ErPt2 (Fd-3m), (311) surface; r²SCAN; work function Φ: 3.97 eV
tetragonal Zr9S2(110) surface (I4_1/amd), 2 Zr termination above 2 Zr and 2 Zr; r²SCAN; work function Φ: 3.25 eV
orthorhombic LaAuGa(001) surface (Imm2), a half-occupied layer of Au termination above La; r²SCAN; work function Φ: 3.46 eV
hexagonal Zr3Ir2RhGa3(10-10) surface (P-62m), 6.2 Å thick film; r²SCAN; work function Φ: 3.80 eV
rhombohedral Ag7ZnF12(23-52) surface (R-3), F (out of Ag3ZnF4) termination above F, F, Ag2F2, Ag3ZnF3 (out of Ag3ZnF4) and Ag2F2; r²SCAN; work function Φ: 6.38 eV
rhombohedral Ba4Au3(10-11) surface (R-3m), 9.4 Å thick film; r2SCAN+rVV10; work function Φ: 2.56 eV
cubic V3Co20B6(100) surface (Fm-3m), B termination above 2 V; r²SCAN; work function Φ: 3.99 eV
monoclinic Sc6As5Te(010) surface (C2/m), Sc2AsTe termination above 2 As; r²SCAN; work function Φ: 3.68 eV
L12 HfAl3(221) surface (Pm-3m); r²SCAN; work function Φ: 4.21 eV
tetragonal CaNi2As2(101) surface (I4/mmm), a half-occupied layer of Ca termination above Ni; r²SCAN; work function Φ: 3.19 eV
orthorhombic LaIrIn2(170) surface (Cmcm); r²SCAN; work function Φ: 3.43 eV
orthorhombic Mn2CoSn3(110) surface (Cmmm), a half-occupied layer of MnSn termination above Sn; r²SCAN; work function Φ: 4.33 eV